{"formula": "CdBeS2", "sg": "I-42d", "case": "carriers: holes", "xc": "a model fitted to full electron-phonon transport (PBEsol, on bands fitted to HSE06's, with spin-orbit coupling)", "peak directionally averaged thermoelectric power factor for holes, predicted by a model fit to full matrix elements [μW/(cm K²)]": 6.7}
{"formula": "Cd2GeSiP4", "sg": "I-4, No. 82", "case": "carriers: holes", "xc": "a model fitted to full electron-phonon transport (PBEsol, on bands fitted to HSE06's, with spin-orbit coupling)", "peak directionally averaged thermoelectric power factor for holes, predicted by a model fit to full matrix elements [μW/(cm K²)]": 13}